Computed values

Formula  Space group  Theory  Result
CsNaThBr6  P-31c, no. 163  r2SCAN+rVV10  density-of-states mass of conduction electrons 33 m_0; conduction-band effective DOS at 300 K 4.8e+21 per cm³; E_CB2 − E_CB1 0.00 eV; effective mass (holes) 13 m_0; hole DOS mass mdh 16 m_0; VB effective density of states at 300 K 1.6e+21 per cm³
AlWReO8  P3m1, no. 156  r2SCAN+rVV10  density-of-states mass of conduction electrons 13 m_0; conduction-band effective DOS at 300 K 1.2e+21 per cm³; E_CB2 − E_CB1 0.00 eV; effective mass (holes) 5.1 m_0; hole DOS mass mdh 14 m_0; VB effective density of states at 300 K 1.4e+21 per cm³
CsBiS2  R-3m, no. 166  r2SCAN+rVV10  density-of-states mass of conduction electrons 0.38 m_0; conduction-band effective DOS at 300 K 5.8e+18 per cm³; E_CB2 − E_CB1 1.38 eV; effective mass (holes) 1.1 m_0; hole DOS mass mdh 4.9 m_0; VB effective density of states at 300 K 2.7e+20 per cm³
C10H13AgO2S2  P-1, no. 2  r2SCAN+rVV10  density-of-states mass of conduction electrons 5.7 m_0; conduction-band effective DOS at 300 K 3.4e+20 per cm³; E_CB2 − E_CB1 0.05 eV; effective mass (holes) 2.1 m_0; hole DOS mass mdh 4.2 m_0; VB effective density of states at 300 K 2.2e+20 per cm³
Hg3ZrSe2Cl6  P-3m1, no. 164  r2SCAN+rVV10  density-of-states mass of conduction electrons 2.4 m_0; conduction-band effective DOS at 300 K 9.1e+19 per cm³; E_CB2 − E_CB1 0.43 eV; effective mass (holes) 1.8 m_0; hole DOS mass mdh 3.9 m_0; VB effective density of states at 300 K 1.9e+20 per cm³
C8H26O4Pt2  P-1, no. 2  r2SCAN+rVV10  density-of-states mass of conduction electrons 3.6 m_0; conduction-band effective DOS at 300 K 1.7e+20 per cm³; E_CB2 − E_CB1 0.04 eV; effective mass (holes) 39 m_0; hole DOS mass mdh 10 m_0; VB effective density of states at 300 K 8.3e+20 per cm³
Na3Gd(BO3)2  P2_1/c, no. 14  r2SCAN  density-of-states mass of conduction electrons 0.65 m_0; conduction-band effective DOS at 300 K 1.3e+19 per cm³; energy distance to the next-lowest conduction band with the same spin orientation 0.12 eV; opposite-spin CB edge relative to the overall CB minimum 0.00 eV; effective mass (holes) 3.8 m_0; hole DOS mass mdh 3.3 m_0
K2Co2F7  Ama2, no. 40  r2SCAN+U  density-of-states mass of conduction electrons 19 m_0; conduction-band effective DOS at 300 K 2e+21 per cm³; energy distance to the next-lowest conduction band with the same spin orientation 0.00 eV; effective mass (holes) 29 m_0; hole DOS mass mdh 16 m_0; VB effective density of states at 300 K 1.6e+21 per cm³
Zr2At3Cl3  Amm2  r2SCAN+rVV10  density-of-states mass of conduction electrons 3.5 m_0; conduction-band effective DOS at 300 K 1.6e+20 per cm³; E_CB2 − E_CB1 0.18 eV; effective mass (holes) 0.27 m_0; hole DOS mass mdh 2.2 m_0; VB effective density of states at 300 K 8.3e+19 per cm³
BaPt(AsO4)2  P-3, no. 147  r2SCAN  density-of-states mass of conduction electrons 9.0 m_0; conduction-band effective DOS at 300 K 6.8e+20 per cm³; E_CB2 − E_CB1 0.04 eV; effective mass (holes) 5.7 m_0; hole DOS mass mdh 13 m_0; VB effective density of states at 300 K 1.2e+21 per cm³
Fr3Rb2AuSb2  R-3m  r2SCAN+rVV10  density-of-states mass of conduction electrons 0.18 m_0; conduction-band effective DOS at 300 K 1.9e+18 per cm³; E_CB2 − E_CB1 0.76 eV; effective mass (holes) 1.2 m_0; hole DOS mass mdh 3.7 m_0; VB effective density of states at 300 K 1.8e+20 per cm³
TlC3ON3  C2/c, no. 15  r2SCAN  density-of-states mass of conduction electrons 5.4 m_0; conduction-band effective DOS at 300 K 3.1e+20 per cm³; E_CB2 − E_CB1 0.00 eV; effective mass (holes) 2.6 m_0; hole DOS mass mdh 4.3 m_0; VB effective density of states at 300 K 2.2e+20 per cm³